Computed values

O3-NaScO2 by r2SCAN → high-frequency dielectric constant 3.56, frequency of the softest optical mode at the Brillouin-zone center 172 cm⁻¹, highest Γ-point phonon frequency including LO–TO splitting 659 cm⁻¹, average frequency of the IR-active modes 305 cm⁻¹
strontium yttrium gold selenide (SrYAuSe3) (P2_1/m, monoclinic) by HSE06 → computed band gap E_g 0.93 eV
Ag(001) on HfC(001) (rock salt structure) by r2SCAN+rVV10 → reversible work per unit area to separate the interface into two free surfaces 1.60 J m-2, work of adhesion (capped at twice the metal surface energy) 1.60 J m-2, contact angle 76 deg, interlayer distance at the interface 2.45 angstrom
FePtSi (P63/mmc) by r2SCAN → frequency of the lowest Γ-point optical mode (negative values denote imaginary frequencies) -300.7 cm⁻¹
yttrium gold germanide (Y4AuGe8) (Pmm2, orthorhombic) by r2SCAN → electronic density of states N(E_F) with SO coupling 0.27 per eV per atom
thallium terbium sulfide (TlTbS2) (R-3m, rhombohedral) by r2SCAN+rVV10 → F_vib including zero-point energy at 50 K 25 meV per atom, F_vib including zero-point energy at 100 K 19 meV per atom, F_vib including zero-point energy at 200 K -7 meV per atom, F_vib including zero-point energy at 298 K -43 meV per atom, F_vib including zero-point energy at 600 K -199 meV per atom, F_vib including zero-point energy at 1000 K -464 meV per atom
Ag2 Ge1 Mg1 S4 (Pmn2_1, orthorhombic) by r2SCAN → Ge a-axis RMS displacement at 298 K 0.103 angstrom, root-mean-square displacement of germanium atoms along b at 298 K 0.107 angstrom, rms vibrational amplitude of germanium in the c direction at 298 K 0.104 angstrom, S a-axis RMS displacement at 298 K 0.127 angstrom, root-mean-square displacement of sulfur atoms along b at 298 K 0.121 angstrom, rms vibrational amplitude of sulfur in the c direction at 298 K 0.121 angstrom
polar orthorhombic zirconia(110) contacted by tetragonal TiAlN2(001) [rock salt (100)] by r2SCAN+rVV10 with HSE06 band edges (remark: this method failed a lab check: a barrier's change between two metals on one substrate) → Schottky barrier to the conduction band 1.16 eV, Schottky barrier to the valence band 4.34 eV
barium nickel silver nitride (Ba2NiAgN) (P4/mmm, tetragonal) by r2SCAN → partial DOS of Ba 5d states at E_F per eV and Ba atom 0.44, partial DOS of Ni 3d states at E_F per eV and Ni atom 0.52, partial DOS of Ag 4d states at E_F per eV and Ag atom 0.015, partial DOS of N 2p states at E_F per eV and N atom 0.26
silicon(111)–trinickel silicide interface, with Ir segregation by r2SCAN with HSE06 band edges (remark: this method failed its lab check) → Schottky barrier to the conduction band 0.67 eV, Schottky barrier to the valence band 0.45 eV
Al1 C1 O1 Y1 (R-3m, rhombohedral) by MACE-MPA-0 (machine-learned potential) (remark: without LO-TO splitting) → highest Γ-point phonon frequency 653 cm⁻¹
NaLi3Ti2O6 (C2/m) by r2SCAN → E_above_hull 19 meV per atom, cohesion energy 5.49 eV/atom, theoretical density 3.46 g/cc
silver tantalum oxide (AgTaO3) (R3c, rhombohedral) by revPBE+D3 → enthalpy of formation -1.89 eV/atom
V-Mo-Fe compound V6MoFe5 (Immm, orthorhombic) by r2SCAN → elastic tensor component C11 242 GPa, elastic tensor component C12 53.3 GPa, elastic tensor component C13 59.5 GPa, elastic tensor component C22 253 GPa, elastic tensor component C23 58.6 GPa, elastic tensor component C33 240 GPa
amorphous B37Si32Y31 oxide by r2SCAN+rVV10 (remark: a learned potential made the glass) → average Z*(B) 2.25 e, average Z*(O) -1.81 e, average Z*(Si) 3.27 e, average Z*(Y) 3.62 e
Ag1 Cu1 P1 S4 (I-4, tetragonal) by r2SCAN → bulk modulus K 44 GPa